{"formula": "AlMo2TiC2 MAX phase", "xc": "r2SCAN, quasi-harmonic to first order, at constant pressure, with the electrons' part, if any", "r2SCAN isobaric heat capacity at 300 K [J/(mol K)]": 117.6}
{"formula": "lanthanum(III) tungstate (La2W3O12)", "sg": "C2/c", "xc": "r2SCAN, quasi-harmonic to first order, at constant pressure, with the electrons' part, if any", "r2SCAN isobaric heat capacity at 300 K [J/(mol K)]": 321}
{"formula": "IrRhCo4", "sg": "P4/mmm", "xc": "r2SCAN, quasi-harmonic to first order, at constant pressure, with the electrons' part, if any", "r2SCAN isobaric heat capacity at 300 K [J/(mol K)]": 145.2}
{"formula": "lithium gallate (LiGaO2)", "sg": "I-42d", "xc": "r2SCAN, quasi-harmonic to first order, at constant pressure, with the electrons' part, if any", "r2SCAN isobaric heat capacity at 300 K [J/(mol K)]": 72.8}